Formula	Symmetry	Method	R2SCAN gap with the coupling [eV]
Sr$_{2}$LaInSe$_{5}$	No. 36	r2SCAN + SOC	1.64
Sb$_{3}$O$_{6}$TeCl	No. 8	r2SCAN + SOC	2.98
Ra$_{2}$PoBr$_{2}$	No. 164	r2SCAN + SOC	2.32
BaAc2NpN5	Immm	r2SCAN + SOC	0.00
Cs$_{4}$TlSbCl$_{12}$	No. 141	r2SCAN + SOC	1.20
Na3Mg2SbS6	C2/m	r2SCAN + SOC	1.44
CaCd$_{2}$ZnO$_{4}$	No. 10	r2SCAN + SOC	1.20
CaNiF$_{6}$	No. 148	r2SCAN + SOC	2.37
Cs2Ca(SeO3)2	R-3m	r2SCAN + SOC	4.93
RbYGeSe$_{3}$	No. 11	r2SCAN + SOC	1.20
Na2PbRh2O6	C2/m	r2SCAN + SOC	1.24